First-principles data

Cs2BaF4 in I4/mmm was studied in vdW-DF, where its unit-cell volume equals 399.0 Å³, its number of atoms in the cell equals 14 and its volume per atom equals 28.50 Å³.

SrWF6 in P312 was studied in PBEsol, where its unit-cell volume equals 137.0 Å³ and its number of formula units Z equals 1.

Within r²SCAN, Y5Al3 in P63/mcm is found to have a unit-cell volume of 442.9 Å³ and a number of formula units Z of 2.

Within PBEsol, Y2CoPtB in #123 is found to have a unit-cell volume (Z = 1) of 89.61 Å³.